Calculated properties

r²SCAN run on NbAuGaAl (space group Pmmm, #47) finished: elastic tensor component C44 = 104 GPa, elastic tensor component C55 = 51.8 GPa, elastic tensor component C66 = 72.5 GPa
r²SCAN+rVV10 run on Y6PtI10 (space group P-1) finished: elastic tensor component C44 = 13.4 GPa, elastic tensor component C55 = 13.4 GPa, elastic tensor component C66 = 13.8 GPa, elastic tensor component C14 = 0.3 GPa, elastic tensor component C15 = -0.1 GPa, elastic tensor component C16 = -0.7 GPa
r²SCAN+rVV10 and r²SCAN run on Te2Se (space group P63mc) finished: elastic tensor component C11 = 67.7 GPa, elastic tensor component C12 = 23.9 GPa, elastic tensor component C13 = 15.5 GPa, elastic tensor component C33 = 30.5 GPa, elastic tensor component C44 = 9.2 GPa
r²SCAN+rVV10 run on C16H20FeN14S2 (space group P-1) finished: elastic tensor component C11 = 20.9 GPa, elastic tensor component C12 = 12.9 GPa, elastic tensor component C13 = 15.1 GPa, elastic tensor component C22 = 24.7 GPa, elastic tensor component C23 = 17.7 GPa, elastic tensor component C33 = 41.2 GPa
r²SCAN run on LaPd2Ga (space group R-3m, #166) finished: elastic tensor component C11 = 154 GPa, elastic tensor component C12 = 75.9 GPa, elastic tensor component C13 = 67.5 GPa, elastic tensor component C33 = 110 GPa, elastic tensor component C44 = 22.0 GPa, elastic tensor component C14 = -2.4 GPa
r²SCAN+rVV10 and r²SCAN run on Cd3Te2Se (space group Cc, #9) finished: elastic tensor component C11 = 69.1 GPa, elastic tensor component C12 = 37.0 GPa, elastic tensor component C13 = 32.7 GPa, elastic tensor component C22 = 68.8 GPa, elastic tensor component C23 = 33.0 GPa, elastic tensor component C33 = 73.0 GPa
r²SCAN+U run on Ba2CuMn(P2O7)2 (space group P1, #1) finished: elastic tensor component C24 = 2.7 GPa, elastic tensor component C25 = 11.4 GPa, elastic tensor component C26 = 0.3 GPa, elastic tensor component C34 = -0.4 GPa, elastic tensor component C35 = -5.5 GPa, elastic tensor component C36 = 5.1 GPa
r²SCAN run on Rh2IrPd (space group R-3m, #166) finished: elastic tensor component C11 = 495 GPa, elastic tensor component C12 = 187 GPa, elastic tensor component C13 = 151 GPa, elastic tensor component C33 = 486 GPa, elastic tensor component C44 = 110 GPa, elastic tensor component C14 = 31.3 GPa